Calculated properties

Compound	Space group	Functional	Result
Pt3TlPb2	P6/mmm	r2SCAN	unit-cell volume 137.2 Å³; number of atoms in the cell 6
WSeTe	Pnma	PET-OMAD-S+D3(BJ) (machine-learned potential)	unit-cell volume 254.0 Å³; number of atoms in the cell 12
Be$_7$Cd$_{16}$MgO$_{24}$	Pm	r2SCANh	unit-cell volume 588.5 Å³; number of formula units Z 1
Ag2Bi2O3	Pm	r2SCAN+rVV10	unit-cell volume 1234 Å³; number of atoms in the cell 70